Q: What does HSE give for C₃H₉IN₆O (P-1)?
A: The theoretical minimum direct energy gap is 4.68 eV, the theoretical band gap including spin-orbit coupling is 4.43 eV and the theoretical direct band gap with SOC is 4.47 eV.

Q: What does r²SCAN with HSE06 band edges give for Zr₃Si₂ on a Ge(110) substrate?
A: The E_c − E_F at the interface is 0.57 eV and the E_F − E_v at the interface is 0.08 eV.

Task: estimate the HISS result for the Hf-Mo compound HfMo₄ (R-3m).
Answer: electronic density of states near the Fermi level (within about 0.2 eV) 0.345 states/eV per atom

Task: estimate the r²SCAN+rVV10 result for C₄H₁₂BKO₁₂Sr (P1).
Answer: formation enthalpy -1.4 eV atom⁻¹

Task: estimate the r²SCAN with HSE06 band edges result for the tantalum self-interstitial in thoreaulite (SnTa₂O₆).
Answer: ZPL for capture of a valence-band hole (initial charge state +4) 1.79 eV, reorganisation energy λ for hole capture by a centre of charge +4 0.64 eV, average phonon energy ⟨ħω⟩ for hole trapping at a defect of charge +4 58 meV, lower bound on the Huang–Rhys factor S for hole capture in charge state +4 11.1 and emission maximum assuming radiative hole capture by a center of charge +4 1.14 eV

Task: estimate the r²SCAN+rVV10 result for CdGeAsSb (Cc) (remark: doubtful: it includes the strain energy of another functional's geometry).
Answer: formation enthalpy 0.0 eV atom⁻¹

Q: What does r²SCAN+U give for the (10-14) surface plane of MnGe(BO₃)₂ (R-3) (O termination above O and B)?
A: The energy of filled surface states above the top of the valence band is 0.63 eV, the bulk CBM minus lowest unoccupied surface-state energy is 0.37 eV and the azimuthally averaged tensile surface stress is 2.1 N/m.

Q: What does r²SCAN+rVV10 give for ZrS₃(001)/Ge(110), fit 2?
A: The work of separation is 0.584 J/m^2, the smallest cross-interface atomic separation is 2.20 angstrom and the dipole potential step across the interface is 0.787 eV.

Q: What does r²SCAN, against HSE06's band edges give for an interstitial cobalt atom in eulytine (Bi₄Si₃O₁₂)?
A: The depth of the donor charge transition level from the CBM is 1.51 eV, the acceptor ionization energy is 3.82 eV and the deepest defect transition level, from the nearer of the VBM and CBM is 2.59 eV.

Q: What does r²SCAN give for CuAgAuZn2 (Cmcm)?
A: The electric field gradient (EFG) V_zz at copper nuclei is 1.98 ×10²¹ V/m², the EFG asymmetry parameter η at the Cu site is 0.19, the magnitude of e²qQ/h at the Cu site is 10.5 MHz, the maximum copper nuclear quadrupole resonance (NQR) frequency is 5.29 MHz, the electric field gradient (EFG) V_zz at silver nuclei is -3.35 ×10²¹ V/m² and the EFG asymmetry parameter η at the Ag site is 0.25.

Task: estimate the r²SCAN result for the Ru-Cu compound RuCu₈ (I4/mmm).
Answer: min. optical phonon freq. at Γ (imag. as negative) 141.6 cm⁻¹

Q: What does r²SCAN, with independent particles give for CaPdBi2 (P4/nmm)?
A: The extinction coefficient k of the film at 248 nm is 1.90 and the optical constant n of the film at a wavelength of 248 nm is 1.57.

Q: What does r²SCAN+rVV10 give for the (100) surface plane of Ag₂SnSe₂S (Cmc2₁) (Se termination above Ag)?
A: The Δz of surface Se (positive away from the slab center) is 0.03 angstrom.

Task: estimate the r²SCAN result for Pd6SiSb2 (P-62m).
Answer: elastic constant C11 202 GPa, elastic constant C12 134 GPa, elastic constant C13 126 GPa, elastic constant C33 142 GPa and elastic constant C44 29.5 GPa

Task: estimate the AM05 result for the tin zinc selenide SnZn₄Se₅ (I-4) (remark: doubtful).
Answer: electron effective mass m* 0.59 m_e

Q: What does r²SCAN+rVV10 give for Tl2Zr2SnSe6 (C2/m)?
A: The electric field gradient (EFG) V_zz at tin nuclei is -2.24 ×10²¹ V/m² and the EFG asymmetry parameter η at the Sn site is 0.06.

Task: estimate the r²SCAN result for Li2ZnGeS4 (I-42m) (on the lattice of Li2ZnGeSe4) (remark: without LO-TO splitting).
Answer: top zone-centre optical mode 345 cm⁻¹

Task: estimate the r²SCAN result for the lanthanum manganese antimonide LaMn₂Sb₂ (P-3m1).
Answer: min. optical phonon freq. at Γ (imag. as negative) 75.63 cm⁻¹

Q: What does r²SCAN with HSE06 band edges give for a fluorine-for-oxygen substitution in SrB₂O₄ (Pbcn) (site 8d at 0.09 0.24 0.59, in the growth that favours it most)?
A: The ΔH_f (E_F = E_VBM + E_g/2) is 0.91 eV.

Task: estimate the HSE06 + spin-orbit coupling result for the junction between CdTe₀.₂₅S₀.₇₅ and AlSb₀.₇₅P₀.₂₅ on MgS₀.₆₂₅Te₀.₃₇₅(110) (remark: this method failed a lab check: barrier for electrons).
Answer: E_c(second layer) - E_c(first layer) 0.829 eV

Task: estimate the HSE result for C₁₂H₁₆ClN₃O₂S (P-1).
Answer: theoretical minimum direct energy gap 4.24 eV and theoretical band gap including spin-orbit coupling 4.22 eV

Q: What does r²SCAN give for La₃AuSiS₇ (P6₃)?
A: The ε_inf is 6.78, the lattice contribution to the permittivity ε_latt is 8.46, the real part of the refractive index is 2.60, the birefringence is 0.020, the normal-incidence reflectance below the band gap is 0.198 and the electronic polarizability is 43.6 Å³ per formula unit.

Q: What does r²SCAN give for C₂H₄K₂N₈O₂ (P2₁/c)?
A: The bandgap (r2SCAN, SOC not included) is 4.54 eV.

Task: estimate the r²SCAN+rVV10 result for MgF₂(110)/SnO₂(100).
Answer: work of separation 0.77 J/m^2, smallest cross-interface atomic separation 1.96 angstrom and dipole potential step across the interface -0.06 eV